Simulation summary

* InTlCsCl₃ (C2/m): HSE06 computed least direct gap 2.38 eV, computed band gap with spin-orbit coupling 2.04 eV, computed least direct gap with spin-orbit coupling 2.31 eV
* NaTlCaCl4 (Imma): HSE06 computed least direct gap 5.37 eV, computed band gap with spin-orbit coupling 4.91 eV, computed least direct gap with spin-orbit coupling 5.05 eV
* Bi₄B₄O₁₄ (P1̄): HSE06 computed least direct gap 2.90 eV, computed band gap with spin-orbit coupling 2.87 eV
* orthoferrite FeEuO₃: HSE06 computed least direct gap 2.39 eV
* Rb2SrCd2O4 (C2/m): HSE06 computed least direct gap 2.67 eV, computed band gap with spin-orbit coupling 2.67 eV
* FeHgF₆ (P1̄): HSE06 computed least direct gap 2.36 eV, computed band gap with spin-orbit coupling 2.17 eV
* Au₂Rb₄SbP (Amm2): HSE06 computed least direct gap 1.60 eV, computed band gap with spin-orbit coupling 1.52 eV, computed least direct gap with spin-orbit coupling 1.52 eV
* Ac₂ONI (I4̄m2): r2SCAN+rVV10 computed least direct gap 1.98 eV, computed band gap with spin-orbit coupling 1.56 eV
* UBa₂KO₅ (Immm): HSE06 computed least direct gap 3.41 eV
* KNbS2 (P63/mmc): HSE06 computed least direct gap 1.65 eV
* RuCaO₃ (P6₃22): HSE06 computed least direct gap 0.94 eV
* Bi3InTe6 (R3m): HSE06 computed least direct gap 0.95 eV, computed band gap with spin-orbit coupling 0.00 eV